{"compound": "a-Ga8Si29Te63 (at.%)", "method": "r2SCAN+rVV10", "remark": "a learned potential made the glass", "harmonic specific heat at 500 K [kJ/(kg K)]": 0.257, "harmonic specific heat at 600 K [kJ/(kg K)]": 0.260}
{"compound": "Ni60Co24B16 metallic glass (at.%)", "method": "DFT (r2SCAN)", "remark": "a learned potential made the glass", "harmonic specific heat at 500 K [kJ/(kg K)]": 0.464, "harmonic specific heat at 600 K [kJ/(kg K)]": 0.471}
{"compound": "amorphous Co58B28W9Ta5", "method": "DFT (r2SCAN)", "remark": "a learned potential made the glass", "harmonic specific heat at 100 K [kJ/(kg K)]": 0.166, "harmonic specific heat at 150 K [kJ/(kg K)]": 0.236, "harmonic specific heat at 200 K [kJ/(kg K)]": 0.281, "harmonic specific heat at 250 K [kJ/(kg K)]": 0.311, "harmonic specific heat at room temperature [kJ/(kg K)]": 0.331, "harmonic specific heat at 400 K [kJ/(kg K)]": 0.356}
{"compound": "a-HfO2–SiO2 (69 mol% HfO2, 31 mol% SiO2)", "method": "r2SCAN+rVV10", "remark": "a learned potential made the glass", "harmonic specific heat at 500 K [kJ/(kg K)]": 0.392, "harmonic specific heat at 600 K [kJ/(kg K)]": 0.409}
{"compound": "a-GeO2–PbO (78 mol% GeO2, 22 mol% PbO)", "method": "r2SCAN+rVV10", "remark": "a learned potential made the glass", "harmonic specific heat at 100 K [kJ/(kg K)]": 0.184, "harmonic specific heat at 150 K [kJ/(kg K)]": 0.255, "harmonic specific heat at 200 K [kJ/(kg K)]": 0.310, "harmonic specific heat at 250 K [kJ/(kg K)]": 0.352, "harmonic specific heat at room temperature [kJ/(kg K)]": 0.386, "harmonic specific heat at 400 K [kJ/(kg K)]": 0.433}
{"compound": "a-Ge47As8Se45 (at.%)", "method": "r2SCAN+rVV10", "remark": "a learned potential made the glass", "harmonic specific heat at 100 K [kJ/(kg K)]": 0.226, "harmonic specific heat at 150 K [kJ/(kg K)]": 0.272, "harmonic specific heat at 200 K [kJ/(kg K)]": 0.294, "harmonic specific heat at 250 K [kJ/(kg K)]": 0.306, "harmonic specific heat at room temperature [kJ/(kg K)]": 0.313, "harmonic specific heat at 400 K [kJ/(kg K)]": 0.320}
{"compound": "amorphous Al61Li20Sr19 oxide", "method": "r2SCAN+rVV10", "remark": "a learned potential made the glass", "harmonic specific heat at 100 K [kJ/(kg K)]": 0.255, "harmonic specific heat at 150 K [kJ/(kg K)]": 0.404, "harmonic specific heat at 200 K [kJ/(kg K)]": 0.528, "harmonic specific heat at 250 K [kJ/(kg K)]": 0.628, "harmonic specific heat at room temperature [kJ/(kg K)]": 0.706, "harmonic specific heat at 400 K [kJ/(kg K)]": 0.812}
{"compound": "a-HfO2–Y2O3–La2O3–Al2O3 (60.1 mol% HfO2, 25.9 mol% Y2O3, 10.5 mol% La2O3, 3.5 mol% Al2O3)", "method": "r2SCAN+rVV10", "remark": "a learned potential made the glass", "harmonic specific heat at 500 K [kJ/(kg K)]": 0.386, "harmonic specific heat at 600 K [kJ/(kg K)]": 0.397}
{"compound": "amorphous Ni54Ti27Mo19", "method": "DFT (r2SCAN)", "remark": "a learned potential made the glass", "harmonic specific heat at 100 K [kJ/(kg K)]": 0.229, "harmonic specific heat at 150 K [kJ/(kg K)]": 0.302, "harmonic specific heat at 200 K [kJ/(kg K)]": 0.338, "harmonic specific heat at 250 K [kJ/(kg K)]": 0.357, "harmonic specific heat at room temperature [kJ/(kg K)]": 0.369, "harmonic specific heat at 400 K [kJ/(kg K)]": 0.380}
{"compound": "amorphous Ge11Se66Te23", "method": "r2SCAN+rVV10", "remark": "a learned potential made the glass", "harmonic specific heat at 100 K [kJ/(kg K)]": 0.206, "harmonic specific heat at 150 K [kJ/(kg K)]": 0.239, "harmonic specific heat at 200 K [kJ/(kg K)]": 0.254, "harmonic specific heat at 250 K [kJ/(kg K)]": 0.262, "harmonic specific heat at room temperature [kJ/(kg K)]": 0.267, "harmonic specific heat at 400 K [kJ/(kg K)]": 0.272}
{"compound": "a-Ge25Si7Sb20Te48 (at.%)", "method": "r2SCAN+rVV10", "remark": "a learned potential made the glass", "harmonic specific heat at 100 K [kJ/(kg K)]": 0.181, "harmonic specific heat at 150 K [kJ/(kg K)]": 0.205, "harmonic specific heat at 200 K [kJ/(kg K)]": 0.217, "harmonic specific heat at 250 K [kJ/(kg K)]": 0.223, "harmonic specific heat at room temperature [kJ/(kg K)]": 0.227, "harmonic specific heat at 400 K [kJ/(kg K)]": 0.231}
{"compound": "Fe45Co15Ta13B27 metallic glass (at.%)", "method": "DFT (r2SCAN)", "remark": "a learned potential made the glass", "harmonic specific heat at 500 K [kJ/(kg K)]": 0.382, "harmonic specific heat at 600 K [kJ/(kg K)]": 0.389}
{"compound": "amorphous In62Sn38 oxide", "method": "r2SCAN+rVV10", "remark": "a learned potential made the glass", "harmonic specific heat at 100 K [kJ/(kg K)]": 0.161, "harmonic specific heat at 150 K [kJ/(kg K)]": 0.235, "harmonic specific heat at 200 K [kJ/(kg K)]": 0.292, "harmonic specific heat at 250 K [kJ/(kg K)]": 0.334, "harmonic specific heat at room temperature [kJ/(kg K)]": 0.364, "harmonic specific heat at 400 K [kJ/(kg K)]": 0.402}
{"compound": "amorphous Si59Ge24Al17 oxide", "method": "r2SCAN+rVV10", "remark": "a learned potential made the glass", "harmonic specific heat at 500 K [kJ/(kg K)]": 0.845, "harmonic specific heat at 600 K [kJ/(kg K)]": 0.895}
{"compound": "Fe64Y13B23 metallic glass (at.%)", "method": "DFT (r2SCAN)", "remark": "a learned potential made the glass", "harmonic specific heat at 500 K [kJ/(kg K)]": 0.473, "harmonic specific heat at 600 K [kJ/(kg K)]": 0.481}
{"compound": "a-Si0.72Al0.28O0.99N0.58", "method": "r2SCAN+rVV10", "remark": "a learned potential made the glass", "harmonic specific heat at 100 K [kJ/(kg K)]": 0.214, "harmonic specific heat at 150 K [kJ/(kg K)]": 0.372, "harmonic specific heat at 200 K [kJ/(kg K)]": 0.511, "harmonic specific heat at 250 K [kJ/(kg K)]": 0.629, "harmonic specific heat at room temperature [kJ/(kg K)]": 0.729, "harmonic specific heat at 400 K [kJ/(kg K)]": 0.877}